1. orthorhombic Ca5Ga2N4 (space group #64), at T = 300 K: r²SCAN 50% thermal conductivity accumulation frequency at 100 nm grain size 80 cm^-1, 90% thermal conductivity accumulation frequency at 100 nm grain size 229 cm^-1
2. Cs2K2TeO5 (space group P42/mnm), at 300 K: r²SCAN 50% thermal conductivity accumulation frequency at 100 nm grain size 37 cm^-1, 90% thermal conductivity accumulation frequency at 100 nm grain size 373 cm^-1
3. monoclinic CsSc5S8 (space group #12), at T = 300 K: r²SCAN 50% thermal conductivity accumulation frequency at 100 nm grain size 97 cm^-1, 90% thermal conductivity accumulation frequency at 100 nm grain size 226 cm^-1
4. monoclinic NdNbO4 (neodymium niobate) (space group #15), at T = 600 K: r²SCAN 50% thermal conductivity accumulation frequency at 100 nm grain size 83 cm^-1, 90% thermal conductivity accumulation frequency at 100 nm grain size 408 cm^-1